Computed values

Heusler Co2GaMn [No. 225], (2 1 0) slab by DFT (r2SCAN) → γ_surf 2.12 J m⁻²
BaF6Pb2 [No. 71], at a pressure of 7.5 GPa by DFT-PBEsol (remark: without LO-TO splitting) → highest-frequency Γ mode without LO–TO splitting 349 1/cm
Ca2K2O6W [No. 12] by DFT (r2SCAN) → effective mass of electrons 2.00 m₀
BaZn2Bi2 [I4/mmm], (100) surface, 7.5 Å film by BLYP → workfunction 2.87 eV
Rh5SbY2Zn2 [No. 127] by DFT (r2SCAN) → R(450 nm) 46 %, R(550 nm) 54 %, R(633 nm) 59 %, R(650 nm) 59 %
Ba3Hg10In [No. 71] by DFT (r2SCAN) → maximum ρλ over the transport axes 37.0 ×10⁻¹⁶ Ω m²
P4SiSr4 [No. 218] by r2SCAN+rVV10 → calculated energy band gap 1.59 eV
C13H9BrO [No. 2] by r2SCAN+SOC → VB spin splitting 0.00 meV, k-linear spin-splitting coefficient of the valence band 0.00 eV Å, conduction band spin-splitting energy 0.00 meV, CB spin-splitting coefficient α 0.00 eV Å
Ge2NSc2Y2 [No. 139] by BEEF-vdW → volume 20.1 Å^3/atom
Bi3O6Sc [No. 148] by r2SCAN shifted to the HSE06 gap → static refractive index n(0) 2.31, electronic dielectric constant 5.32, refractive index n (λ = 589 nm) 2.41, long-wavelength birefringence 0.075, optical birefringence at 589 nm 0.105, Abbe's number 17
NiSn4Y2 [No. 38] by DFT (r2SCAN) → 4d orbital population per Y atom (occupied states) 2.2, EF-referenced center of mass of the occupied Y 4d partial DOS -2.27 eV, 3d orbital population per Ni atom (occupied states) 9.0, EF-referenced center of mass of the occupied Ni 3d partial DOS -2.16 eV, 5s orbital population per Sn atom (occupied states) 1.4, EF-referenced center of mass of the occupied Sn 5s partial DOS -7.67 eV
rock-salt CrN [Fm-3m], Pd substituting for Cr, 1 in 16 by MS1 (remark: not the ground state; doubtful) → total spin magnetic moment of the cell 43.84 μB
PdRuTi6 [No. 200] by DFT (r2SCAN) → electronic density of states near the Fermi level (within about 0.2 eV) 1.300 states/eV per atom
AgCuS2 [No. 47] by DFT (r2SCAN) → calculated energy band gap 0.00 eV
AuCuMgY [No. 216] by DFT (r2SCAN) → minimum Mg–Cu interatomic distance 2.93 Å, minimum Y–Au interatomic distance 2.93 Å, minimum Y–Cu interatomic distance 2.93 Å
B2CrNb2 [No. 127] by DFT-PBEsol → volume 11.2 Å^3/atom
CdHf [No. 129] by r2SCAN+rVV10 → volumetric mass density 11.54 g cm⁻³, energy relative to the most stable decomposition products -10 meV/atom, cohesive energy Ec 4.13 eV per atom, D(EF) 0.49 per eV per atom
CuInS4Si [No. 82], antisite Cu on the In sublattice, at the allowed chemical potentials that minimize its formation energy by r2SCAN with HSE06 band edges → formation energy E_f of the defect with charge -2 for a Fermi level at the top of the valence band 3.63 eV
CaAlSiN3 [P21] by DFT (r2SCAN) → hole conductivity effective mass (directional harmonic mean) 1.713 m₀
Cr4NiSe8Zn [No. 216] by DFT (r2SCAN) → total magnetic moment per atom 0.71 μB/atom
Ca2ScTaO6 [P21/c], electrons by HSE06+SOC → (S²σ/τ)_max at room temperature subject to abs(S) ≥ 100 μV/K 10 ×10¹⁰ W/(m K² s)
Sc2(SeO3)3 [P63/m], C on O's site, site 12i at 0.17 0.75 0.58 by hybrid DFT (HSE06) (remark: further charges may be stable) → transition level ε(0/2-) measured from the VBM 3.94 eV, transition level ε(0/2-) measured down from the CBM 1.77 eV
Cr2O8PaTl [No. 12] by hybrid DFT (HSE06) → largest absolute integrated magnetization in any Cr atomic sphere 0.75 μB
Rb3FeS3 [P21/c] by hybrid DFT (HSE06) → electronic dielectric constant 3.69, refractive index n 1.92, birefringence Δn 0.121, sub-gap reflectivity R 0.100, electronic polarisability 23.4 Å³ per formula unit
inverse Heusler CoGeMn2, ε_[110] = +2.4%, uniaxial by MACE-MPA-0 (machine-learned potential) → volume 12.0 Å^3/atom
GaZr3 [No. 194] by hybrid DFT (HSE06) → frequency of the lowest Γ-point optical mode (negative values denote imaginary frequencies) 101.3 1/cm
Ca6OPt2 [No. 14] by DFT (r2SCAN) → calculated electronic band gap Eg with SOC included 0.00 eV
Al2SiO5 [Pnnm], Mn on Al's site, site 4e at 0 0 0.24 by r2SCAN with HSE06 band edges → transition level ε(+/0) measured from the VBM 2.09 eV, donor ionization energy (+/0) 4.73 eV, acceptor ionization energy (0/-) 4.46 eV, transition level ε(0/-) measured down from the CBM 2.36 eV
Mg5Ag4Ga4 [I4/m] by DFT (r2SCAN) → unscreened intraband plasma energy 5.97 eV, minimum unscreened plasma energy over polarizations 5.47 eV, position of the lowest plasmon resonance 11.13 eV, plasmonic FOM (−Re ε/Im ε) at 633 nm 1.2, percentage of solar radiation absorbed by an opaque slab 18 %, VLT (10 nm film) 16 %
AgAuLa2Zn4 [No. 38] by DFT (r2SCAN) → electronic density of states N(EF) with SO coupling 0.58 per eV per atom
Ag2CdGeTe4 [No. 82], hole-type charge carriers by r2SCAN+SOC (remark: The undoped crystal's own electrons and holes change the coefficient by 10 μV/K or more up to 10¹⁸ per cm³ at 300 K, up to 10¹⁹ at 600 K and up to 10²⁰ at 900 K, and the second set's often at heavier doping and lower temperature too. Those values, of which some even have their sign reversed, hang on the gap, and on giving electrons and holes the same relaxation time. r2SCAN usually makes a gap too narrow. HSE06 gives these bands a gap of 0.61 eV) → maximum S²σ/τ at room temperature 5.2 ×10¹⁰ W/(m K² s), maximum S²σ/τ at 600 K 16 ×10¹⁰ W/(m K² s), maximum S²σ/τ at 900 K 30 ×10¹⁰ W/(m K² s)
HfTi3 [No. 194] by DFT (r2SCAN) → heat of formation 0.03 eV per atom